Compound	Space group	Theory	Remark	Result
Ta3AlC	Pm-3m	r2SCAN	-	unit cell volume (Z = 1) 77.97 Å³
Rb2O	P-3m1, trigonal	rev-vdW-DF2	-	unit cell volume 89.85 Å³; number of formula units Z 1; volume per atom 29.95 Å³
Be2SeS	P-4m2, tetragonal	optB88-vdW	-	unit cell volume 63.51 Å³; number of formula units Z 1
Cs2AgInCl6 double perovskite	Fm-3m	PET-OMAD-S (machine-learned potential)	-	unit cell volume (40 atoms) 1119 Å³
Si5GeN8	I-4, tetragonal	PET-OMat-S (machine-learned potential)	-	unit cell volume 281.7 Å³; number of formula units Z 2; volume per atom 10.06 Å³
DyPo2	Cmcm	r2SCAN	-	unit cell volume (12 atoms) 403.6 Å³; volume per atom 33.63 Å³
Ta3Nb3Cd3Ag	Amm2, orthorhombic	r2SCAN	-	unit cell volume 375.0 Å³; number of atoms in the cell 20
TiSi	Cmmm	r2SCAN	-	unit cell volume 57.48 Å³; number of formula units Z 2; volume per atom 14.37 Å³
Mg2Pd3CuBi3	P3m1	r2SCAN+rVV10	-	unit cell volume (Z = 1) 193.0 Å³; volume per atom 21.44 Å³
CdHgSSe	R3m, rhombohedral	PBEsol	-	unit cell volume (hexagonal axes) 322.2 Å³; number of formula units Z 3
TlFe(CO3)2	R-3c, rhombohedral	r2SCAN	-	unit cell volume (hexagonal axes, 60 atoms) 774.6 Å³
FeCo2Ni3	P4mm	MACE-MPA-0 (machine-learned potential)	-	unit cell volume (6 atoms) 66.75 Å³; volume per atom 11.12 Å³
BaPd5	P6/mmm	PBEsol	-	unit cell volume (6 atoms) 112.1 Å³
HgAsP	C2	PET-MAD-S 1.6 (machine-learned potential)	doubtful: it relaxed to a cell whose proportions differ from the given one's by over 8%	unit cell volume (Z = 4) 281.3 Å³
HfTa3Pd2Si4	Cm, monoclinic	BEEF-vdW	-	unit cell volume 312.4 Å³; number of formula units Z 2; volume per atom 15.62 Å³
Y2Re4SiGeC2	Amm2, orthorhombic	r2SCAN	-	unit cell volume 316.2 Å³; number of formula units Z 2
CuBeSe2	I-42d, tetragonal	PBEsol	-	unit cell volume (16 atoms) 294.5 Å³
MnF3	I4/m, tetragonal	r2SCAN+U	-	unit cell volume (Z = 4) 220.6 Å³
Pt2Sn	I4/mmm, tetragonal	PBEsol	-	unit cell volume (Z = 2) 114.1 Å³; volume per atom 19.02 Å³
Ba3Bi2Sb4	C2/c, monoclinic	PET-OMAD-S+D3(BJ) (machine-learned potential)	-	unit cell volume (Z = 4) 1271 Å³
In2Ga2SSe3	Pm, monoclinic	r2SCAN+D3(BJ)	-	unit cell volume 209.2 Å³; number of formula units Z 1
Co5Al4Sn	P4/mmm	HSE06	doubtful: the cells may be in different spin or electronic states, so their differences needn't come from the stated change	unit cell volume 118.0 Å³; number of formula units Z 1; volume per atom 11.80 Å³
rock-salt InSe	Fm-3m	optB88-vdW	-	unit cell volume (Z = 4) 211.1 Å³
Mo4P3Se	P-6m2, hexagonal	r2SCAN	-	unit cell volume (Z = 1) 119.8 Å³